{"formula": "BaPbRu2O6", "sg": "I-42m, tetragonal", "xc": "DFT (r2SCAN)", "remark": "another spin order may be lower", "magnetic moment [μB/formula unit]": 4.19}